First-principles data

Calculations on NbWO4 in P2/m with PBEsol+DMFT yield an electronic heat capacity coefficient γ of 6.504 mJ/(mol K²).
Calculations on Co3Pd in Pmmn, orthorhombic (on the lattice of Co3Ni) with PBEsol+DMFT yield an electronic heat capacity coefficient γ of 57.84 mJ/(mol K²).
Calculations on TiMoCo in P3m1, trigonal with PBEsol+DMFT yield an electronic heat capacity coefficient γ of 14.313 mJ/(mol K²).
With PBEsol+DMFT, we obtain for Hf2MnIn in P4/mmm, tetragonal an electronic heat capacity coefficient γ of 4.836 mJ/(mol K²).